First-principles data

[r²SCAN] rhombohedral CrTi3HfC5 (space group R3m): unit-cell parameter a = 3.079 angstrom, c lattice constant = 37.38 angstrom, density = 7.048 g/cm^3, mean nearest-neighbour distance = 2.155 angstrom